Calculated properties

Task: estimate the DFT (r2SCAN) result for Sc2InN3 (P21/m).
Answer: lowest optical phonon at the zone centre (negative if imaginary) 114.8 cm⁻¹, mean linear thermal expansion coefficient at 300 K 8.350 10⁻⁶/K, mean Grüneisen parameter at 300 K 1.854, heat capacity at constant pressure at 300 K 119.34 J/(mol K) and entropy at 298.15 K 111.00 J/(mol K)

Task: estimate the DFT (PBEsol) result for NbPd2 (Immm).
Answer: lowest optical phonon at the zone centre (negative if imaginary) 137.2 cm⁻¹, mean linear thermal expansion coefficient at 300 K 8.723 10⁻⁶/K, mean Grüneisen parameter at 300 K 2.204, heat capacity at constant pressure at 300 K 73.71 J/(mol K) and entropy at 298.15 K 101.76 J/(mol K)

Task: estimate the DFT (r2SCAN) result for AgCuAl2S4 (I-42m).
Answer: lowest optical phonon at the zone centre (negative if imaginary) 70.28 cm⁻¹, mean linear thermal expansion coefficient at 300 K 6.575 10⁻⁶/K, mean Grüneisen parameter at 300 K 0.864, heat capacity at constant pressure at 300 K 175.36 J/(mol K) and entropy at 298.15 K 230.48 J/(mol K)

Q: What does DFT (PBEsol) give for platinous oxide (PtO) (P4_2/mmc)?
A: The lowest optical phonon at the zone centre (negative if imaginary) is 136.2 cm⁻¹, the mean linear thermal expansion coefficient at 300 K is 4.785 10⁻⁶/K, the thermal expansion coefficient across the c axis at 300 K is 3.280 10⁻⁶/K, the thermal expansion coefficient along the c axis at 300 K is 7.795 10⁻⁶/K, the mean Grüneisen parameter at 300 K is 1.200 and the heat capacity at constant pressure at 300 K is 38.02 J/(mol K).

Q: What does DFT (PBEsol) give for Al2Ir (Immm)?
A: The lowest optical phonon at the zone centre (negative if imaginary) is 173.6 cm⁻¹, the mean linear thermal expansion coefficient at 300 K is 8.653 10⁻⁶/K, the mean Grüneisen parameter at 300 K is 1.913, the heat capacity at constant pressure at 300 K is 67.44 J/(mol K) and the entropy at 298.15 K is 80.94 J/(mol K).

Q: What does DFT (PBEsol) give for Ge2N2O (Cmc21)?
A: The lowest optical phonon at the zone centre (negative if imaginary) is 136.3 cm⁻¹, the mean linear thermal expansion coefficient at 300 K is 3.920 10⁻⁶/K, the mean Grüneisen parameter at 300 K is 0.452, the heat capacity at constant pressure at 300 K is 85.20 J/(mol K) and the entropy at 298.15 K is 84.00 J/(mol K).

Q: What does DFT (r2SCAN) give for AsBePPb (I2_12_12_1)?
A: The lowest optical phonon at the zone centre (negative if imaginary) is 65.90 cm⁻¹, the mean linear thermal expansion coefficient at 300 K is 6.167 10⁻⁶/K, the mean Grüneisen parameter at 300 K is 0.747, the heat capacity at constant pressure at 300 K is 86.56 J/(mol K) and the entropy at 298.15 K is 115.72 J/(mol K).

Task: estimate the DFT (PBEsol) result for Cu2HgSe4Si (I-42m).
Answer: lowest optical phonon at the zone centre (negative if imaginary) 33.89 cm⁻¹, mean linear thermal expansion coefficient at 300 K 7.411 10⁻⁶/K, mean Grüneisen parameter at 300 K 0.876, heat capacity at constant pressure at 300 K 188.16 J/(mol K) and entropy at 298.15 K 306.00 J/(mol K)

Q: What does DFT (r2SCAN) give for PdAl2 (Fm-3m)?
A: The lowest optical phonon at the zone centre (negative if imaginary) is 242.6 cm⁻¹, the mean linear thermal expansion coefficient at 300 K is 9.525 10⁻⁶/K, the mean Grüneisen parameter at 300 K is 1.555, the heat capacity at constant pressure at 300 K is 69.96 J/(mol K) and the entropy at 298.15 K is 85.59 J/(mol K).

Q: What does PET-OMAD-S (machine-learned potential) give for AgPtRu2 (Pmmm)?
A: The lowest optical phonon at the zone centre (negative if imaginary) is 108.7 cm⁻¹, the mean linear thermal expansion coefficient at 300 K is 10.11 10⁻⁶/K, the mean Grüneisen parameter at 300 K is 2.386, the heat capacity at constant pressure at 300 K is 97.12 J/(mol K) and the entropy at 298.15 K is 138.04 J/(mol K).

Task: estimate the DFT (r2SCAN) result for Al5As3P2 (I-4m2).
Answer: lowest optical phonon at the zone centre (negative if imaginary) 82.22 cm⁻¹, mean linear thermal expansion coefficient at 300 K 3.537 10⁻⁶/K, mean Grüneisen parameter at 300 K 0.537, heat capacity at constant pressure at 300 K 213.9 J/(mol K) and entropy at 298.15 K 246.3 J/(mol K)

Task: estimate the DFT (r2SCAN) result for Mg2YAs2 (P-3m1).
Answer: lowest optical phonon at the zone centre (negative if imaginary) 129.0 cm⁻¹, mean linear thermal expansion coefficient at 300 K 12.64 10⁻⁶/K, mean Grüneisen parameter at 300 K 1.529, heat capacity at constant pressure at 300 K 119.05 J/(mol K) and entropy at 298.15 K 161.00 J/(mol K)

Task: estimate the DFT (PBEsol) result for lanthanum orthoarsenate (LaAsO4) (I4_1/a).
Answer: lowest optical phonon at the zone centre (negative if imaginary) 112.6 cm⁻¹, mean linear thermal expansion coefficient at 300 K 6.935 10⁻⁶/K, mean Grüneisen parameter at 300 K 1.188, heat capacity at constant pressure at 300 K 114.66 J/(mol K) and entropy at 298.15 K 121.98 J/(mol K)

Q: What does PET-OMAD-S (machine-learned potential) give for B2FeW2 (Immm)?
A: The lowest optical phonon at the zone centre (negative if imaginary) is 172.3 cm⁻¹, the mean linear thermal expansion coefficient at 300 K is 5.930 10⁻⁶/K, the mean Grüneisen parameter at 300 K is 1.786, the heat capacity at constant pressure at 300 K is 99.05 J/(mol K) and the entropy at 298.15 K is 103.30 J/(mol K).

Task: estimate the PET-OMAD-S (machine-learned potential) result for TiB (Pnma).
Answer: lowest optical phonon at the zone centre (negative if imaginary) 252.9 cm⁻¹, mean linear thermal expansion coefficient at 300 K 6.480 10⁻⁶/K, mean Grüneisen parameter at 300 K 1.269, heat capacity at constant pressure at 300 K 35.96 J/(mol K) and entropy at 298.15 K 28.08 J/(mol K)
In the lab, TiB (Pnma) shows a linear thermal expansion coefficient of 8.6 10⁻⁶/K and a standard entropy of 30 J/(mol K) (298 K).

Task: estimate the DFT (r2SCAN) result for PdRuSi (F-43m).
Answer: lowest optical phonon at the zone centre (negative if imaginary) 224.0 cm⁻¹, mean linear thermal expansion coefficient at 300 K 6.828 10⁻⁶/K, mean Grüneisen parameter at 300 K 1.696, heat capacity at constant pressure at 300 K 68.76 J/(mol K) and entropy at 298.15 K 81.57 J/(mol K)